Computed values

Ga2Y6O (No. 225) was studied in DFT (PBEsol), where its unit-cell volume (Z = 4) equals 823.3 Å³ and its volume per atom equals 22.87 Å³.

In4AsP3 (No. 221) was studied in GFN1-xTB (tight binding), where its conventional cell volume equals 158.6 Å³ and its number of formula units Z equals 1.